- orthorhombic perovskite O3SrZr [Pnma], strontium 3d core state, reference: strontium, in space group 225: r2SCAN core-level-to-VBM binding energy difference 131.06 eV, core-level shift (CLS) -3.14 eV, core-level shift in the initial-state approximation -4.80 eV, final-state contribution to the core-level shift 1.66 eV